DFT results

- Au₂Ca(001) slab (space group Imma, #74), terminated by Ca over 2 Au: DFT (r2SCAN) outer atoms move out from slab middle (Ca) -0.35 Å
- Ag₃N₅O₆(010) slab (space group Cmc2₁, #36), terminated by 2 O over Ag: DFT (r2SCAN) outer atoms move out from slab middle (O) -0.04 Å
- Sn₂NiLa(131) slab (space group Cmcm, #63), terminated by Ni over Sn: DFT (r2SCAN) outer atoms move out from slab middle (Ni) -0.72 Å
- HfSe₂S(10-1) slab (space group P2₁/m, #11), terminated by S over 2 Se: r2SCAN+rVV10 outer atoms move out from slab middle (S) -0.09 Å
- RhBiO₃(100) slab (space group Pnma, #62), terminated by 2 O over Bi: DFT (r2SCAN) outer atoms move out from slab middle (O) -0.14 Å
- B2 AlIr(100) slab (space group Pm-3m, #221), terminated by a half-occupied layer of Al over Ir: DFT (r2SCAN) outer atoms move out from slab middle (Al) -0.22 Å
- BaCuTaS4 (space group P21/m), (111) surface, ending in CuS over S and S: r2SCAN+rVV10 outer atoms move out from slab middle (S) 0.17 Å, outer atoms move out from slab middle (Cu) -0.41 Å
- Bi2B8O15 (space group P-1), (100) surface, ending in BiB2O7 over BO: DFT (r2SCAN) outer atoms move out from slab middle (Bi) -0.48 Å
- CuCa₃Sr(001) slab (space group P2₁/m, #11), terminated by Sr over Ca: DFT (r2SCAN) outer atoms move out from slab middle (Sr) 0.00 Å
- CaGe(PO4)2 (space group C2/m), (11-2) surface, ending in O over O: DFT (r2SCAN) outer atoms move out from slab middle (O) -0.18 Å
- Nb3As (space group P42/n), (110) surface, ending in Nb over Nb and Nb: DFT (r2SCAN) outer atoms move out from slab middle (Nb) -0.41 Å
- BaPt2O6 (space group P-31m), (0001) surface, ending in half a plane of Ba over 3 O: DFT (r2SCAN) outer atoms move out from slab middle (Ba) -0.45 Å
- stannous metaphosphate (SnP₂O₆) (space group P2₁/c, #14), (100) surface plane, terminated by Sn over O: r2SCAN+rVV10 outer atoms move out from slab middle (Sn) -0.02 Å
- Cu₃Pt₂La(010) slab (space group Cmmm, #65), terminated by a half-occupied layer of LaCu over Cu: DFT (r2SCAN) outer atoms move out from slab middle (La) -0.46 Å, outer atoms move out from slab middle (Cu) -0.10 Å
- Pt₅Mn(110) slab (space group C2/m, #12), terminated by a half-occupied layer of Mn over Pt: DFT (r2SCAN) outer atoms move out from slab middle (Mn) -0.20 Å
- VTiF₆(210) slab (space group Fm-3m, #225), terminated by F (out of TiVF₄) over a half-occupied layer of F, TiVF₃ (out of TiVF₄) and 2 F: r2SCAN+U outer atoms move out from slab middle (F) -0.03 Å
- C40 chromium disilicide(0001) slab, terminated by CrSi₂ over CrSi₂: DFT (r2SCAN) outer atoms move out from slab middle (Cr) -0.17 Å, outer atoms move out from slab middle (Si) 0.05 Å
- ScZr2N3 (space group P-3m1), (0001) surface, ending in half a plane of Sc over N: DFT (r2SCAN) outer atoms move out from slab middle (Sc) -0.24 Å
- MgCo₂P₂O₈(010) slab (space group P2₁/c, #14), terminated by a half-occupied layer of Mg over O: r2SCAN+U outer atoms move out from slab middle (Mg) -0.71 Å
- SrLaCrO4 (space group I4mm), (110) surface, ending in half a plane of O over SrLaCrO2: r2SCAN+U outer atoms move out from slab middle (O) -0.28 Å
- Ca3In2P4 (space group Pnnm), (010) surface, ending in Ca over P: DFT (r2SCAN) outer atoms move out from slab middle (Ca) -0.25 Å
- Sr₃AsN(100) slab (space group Pnma, #62), terminated by 2 Sr over As: r2SCAN+rVV10 (remark: The ionisation energy lies outside the usual range, so it may be wrong) outer atoms move out from slab middle (Sr) -0.30 Å
- actinium trichloride (AcCl₃) (space group P6₃/m, #176), (12-30) surface plane, terminated by Cl over Cl, Ac and 2 Cl: r2SCAN+rVV10 outer atoms move out from slab middle (Cl) -0.03 Å
- Bi₃O₂Se₃(001) slab (space group I4/mmm, #139), terminated by Se over Bi: r2SCAN+rVV10 outer atoms move out from slab middle (Se) 0.04 Å